Calculated properties

Q: What does MACE-MPA-0 (machine-learned potential) give for MgMn2O3 [Immm] (remark: not the ground state)?
A: The unit cell volume (Z = 2) is 133.7 Å³ and the volume per atom is 11.15 Å³.

Task: estimate the rev-vdW-DF2 result for BiSb3Te6 [Cm].
Answer: unit cell volume 663.9 Å³ and number of formula units Z 2

Q: What does PET-MAD-S 1.6 (machine-learned potential) give for CsLiHgTe2 [Cmme]?
A: The unit cell volume (20 atoms) is 740.1 Å³.

Task: estimate the AM05 result for MgTl2SiTe2Se2 [C2].
Answer: unit cell volume 470.2 Å³, number of atoms in the cell 16 and volume per atom 29.39 Å³